DFT results

Task: estimate the r2SCAN+rVV10 result for TlIBr5 in P-1.
Answer: formation energy from the elements -0.28 eV per atom